First-principles data

Ba2Ca2ZnCd (Pm) by PBEsol => energy of mixing from BaCaZn and BaCaCd in the Cmcm structure 5.459 meV/atom